r2SCAN meta-GGA run on Pd2Pt2Cu3 in C2/m finished: unscreened free-electron (Drude) plasma energy = 4.36 eV, minimum principal-axis bare plasma energy ħω_p,min = 3.89 eV, −ε1/ε2 at 633 nm = 0.66, solar absorptance αs (opaque) = 29 %, VLT (10 nm film) = 23 %, bandwidth of hyperbolic dispersion = 0.00 eV
DFT-LDA run on Te4O9 in R-3, Pd substituting for Te (6-fold site), 1 in 8 (remark: doubtful: it includes the strain energy of another functional's geometry) finished: substitution energy E_sub = 5.07 eV